Computed values

Fe2NiPt6 (Fmmm) was studied in r2SCAN+SOC, where its magnetic hardness parameter κ equals 1.66, its upper bound on (BH)_max equals 161 kJ/m³ and its spin magnetisation equals 0.90 T.